First-principles data

NbO2 (space group P21/c) by derived from perturbation theory for the dielectric response (r2SCAN) → maximum principal value of the niobium Born effective charge tensor 8.27 e, maximum refractive index n over all polarization directions 3.45